DFT results

PET-OMat-S (machine-learned potential) gives NbBSn2 [No. 160] a cell volume V (hexagonal axes, 12 atoms) of 233.1 Å³.
DFT-LDA gives RhCu2Ga [No. 123] a cell volume V (Z = 1) of 48.91 Å³.
DFT (PBE) predicts that Mg2Co3Cu [No. 194] has a cell volume V of 163.2 Å³ and a number of atoms in the cell of 12.
DFT (r2SCAN) predicts that Ce6CrSi2S14 [No. 1] has a cell volume V (Z = 1) of 524.6 Å³.
hybrid DFT (HSE06) gives Cu5S [No. 12] (remark: doubtful: it relaxed to a cell whose proportions differ from the given one's by over 8%) a cell volume V (12 atoms) of 152.3 Å³ and a volume per atom of 12.69 Å³.
DFT (r2SCAN) predicts that Ta3NbC2N2 [No. 25] has a cell volume V of 89.06 Å³ and a number of formula units Z of 1.
DFT (r2SCAN) gives CaSnBi2O8 [No. 71] a cell volume V (48 atoms) of 668.1 Å³ and a volume per atom of 13.92 Å³.
DFT-LDA gives boron subphosphide [No. 166] a cell volume V (hexagonal axes, 42 atoms) of 357.7 Å³.